Calculated properties

Crystal; Symmetry; Method; Remark; Result
SiGe; P63/mmc, No. 194; r²SCAN; -; cell volume (4 atoms) 71.14 Å³
La2MgSnC; P4/mmm; r²SCAN; -; cell volume (Z = 1) 125.7 Å³
Sc5As4Se; I4/m; PET-OMAD-S (machine-learned potential); -; cell volume (20 atoms) 396.0 Å³
CuSbS; Pnma, No. 62; HSE06; -; cell volume (12 atoms) 274.7 Å³
Hg2As3Br; C2/c, No. 15; r²SCAN; -; "cell volume 626.5 Å³; number of atoms in the cell 24"
Mg2HgTe3; Cc; r²SCAN; -; "cell volume 823.9 Å³; number of formula units Z 4"
FeCuGa2; P4/mmm; LDA; doubtful: it relaxed to a cell whose proportions differ from the given one's by over 8%; "cell volume (4 atoms) 47.73 Å³; volume per atom 11.93 Å³"
In4AlGaP2Bi4; C222; r²SCAN; -; "cell volume 762.6 Å³; number of formula units Z 2"